Compound; Symmetry; Method; Result
orthorhombic Ir3Ni3Mn2; Pmmm; DFT (r2SCAN); "resistivity times mean free path along worst axis 17.3 ×10⁻¹⁶ Ω m²; spin polarisation of current 3 %"
orthorhombic Sr3Ge5; Cmcm; DFT (r2SCAN); resistivity times mean free path along worst axis 39.4 ×10⁻¹⁶ Ω m²
rhombohedral OsEu6O12; R-3; DFT (r2SCAN); "resistivity times mean free path along worst axis 94.2 ×10⁻¹⁶ Ω m²; spin polarisation of current 100 %"
orthorhombic GaPd8Sb2; Immm; DFT (r2SCAN); resistivity times mean free path along worst axis 22.5 ×10⁻¹⁶ Ω m²
rhombohedral IrNi; R-3m; DFT (r2SCAN); "resistivity times mean free path along worst axis 6.40 ×10⁻¹⁶ Ω m²; spin polarisation of current 13 %"
tetragonal InFeTi2; P4/mmm; DFT (r2SCAN); resistivity times mean free path along worst axis 25.8 ×10⁻¹⁶ Ω m²
orthorhombic AlZn2PdIr2Zr3; Amm2; DFT (r2SCAN); resistivity times mean free path along worst axis 19.3 ×10⁻¹⁶ Ω m²
rhombohedral Pt2Pd7Sr3; R-3m; DFT (r2SCAN); resistivity times mean free path along worst axis 22.4 ×10⁻¹⁶ Ω m²
orthorhombic Rh4Sc2GeSi; Amm2; DFT (r2SCAN); resistivity times mean free path along worst axis 17.9 ×10⁻¹⁶ Ω m²
hexagonal InIrAm; P-62m; DFT (r2SCAN); resistivity times mean free path along worst axis 35.7 ×10⁻¹⁶ Ω m²
WMnPd6; P4/mmm; DFT (r2SCAN); "resistivity times mean free path along worst axis 65.0 ×10⁻¹⁶ Ω m²; spin polarisation of current 26 %"
tetragonal Pd6TiMg; P4/mmm; DFT (r2SCAN); resistivity times mean free path along worst axis 14.3 ×10⁻¹⁶ Ω m²
orthorhombic Ni5GeP2; Immm; DFT (r2SCAN); resistivity times mean free path along worst axis 13.0 ×10⁻¹⁶ Ω m²
hexagonal PdSr2Si3; P6/mmm; DFT (r2SCAN); resistivity times mean free path along worst axis 35.3 ×10⁻¹⁶ Ω m²
tetragonal IrRh3Sr2Ge4; P-4m2; DFT (r2SCAN); resistivity times mean free path along worst axis 25.2 ×10⁻¹⁶ Ω m²
hexagonal Al3RhY2; P6_3/mmc; DFT (r2SCAN); resistivity times mean free path along worst axis 32.6 ×10⁻¹⁶ Ω m²